rhombohedral RuMo (R3̄m), lattice fixed to that of RuRh / PBEsol / average DOS within approximately ±0.2 eV of the Fermi level: 0.930 states/eV per atom / ⟨vF⟩: 6.193 10⁵ m/s / Drude ħω_p (rms average over x, y and z): 9.404 eV / intraband plasma frequency ωp (E ∥ ab): 9.958 eV / c-axis Drude plasma frequency: 8.184 eV / ⟨ρλ⟩ (orientational average): 4.349 10⁻¹⁶ Ω m²